Simulation summary

cesium magnesium zinc telluride Cs4MgZn5Te8 (#23), gap: G0W0, wavelength: 248, period: 100, width: 30, height: 150
functional: r2SCAN with the gap of G₀W₀@r2SCAN, with independent particles
film refractive index at 248 nm: 3.17
optical constant k of the film at 248 nm: 1.35

Co17Al15 (Fm-3m), gap: HSE06, wavelength: 248, period: 100, width: 30, height: 180
functional: r2SCAN, with independent particles
film refractive index at 248 nm: 2.85
optical constant k of the film at 248 nm: 1.56